First-principles data

* rhombohedral Bi2SSe2 (R3m), holes: r2SCAN + spin-orbit coupling (remark: The undoped crystal's own electrons and holes change the coefficient by 10 μV/K or more up to 10¹⁸ per cm³ at 300 K, up to 10¹⁹ at 600 K and up to 10²⁰ at 900 K, and the second set's often at heavier doping and lower temperature too. Those values, of which some even have their sign reversed, hang on the gap, and on giving electrons and holes the same relaxation time. r2SCAN usually makes a gap too narrow. HSE06 gives these bands a gap of 0.38 eV) Seebeck coefficient at 900 K (doping 1e+18 per cm³) -55 μV/K, Seebeck coefficient at 900 K (doping 1e+20 per cm³) 300 μV/K, Seebeck coefficient at 900 K (doping 1e+21 per cm³) 168 μV/K
* BiIn3S6 (P21/m), holes: HSE06 + spin-orbit coupling Seebeck coefficient at 900 K (doping 1e+18 per cm³) 732 μV/K, Seebeck coefficient at 900 K (doping 1e+19 per cm³) 534 μV/K, Seebeck coefficient at 900 K (doping 1e+20 per cm³) 338 μV/K, Seebeck coefficient at 900 K (doping 1e+21 per cm³) 166 μV/K